First-principles data

According to r²SCAN, In2Ga3O6N in P3m1 has a net magnetic moment of 0.00 μB/formula unit.
According to r²SCAN+rVV10, CrSiTe3 (chromium silicon telluride) in P-31m has a net magnetic moment of 0.00 μB/formula unit.
At the PBE+U level, EuPbSiO4 in P212121 (remark: another spin order may be lower) shows a net magnetic moment of 7.0 μB/formula unit.
At the r²SCAN level, ReF4 (rhenium tetrafluoride) in I4/m shows a net magnetic moment of 0.00 μB/formula unit.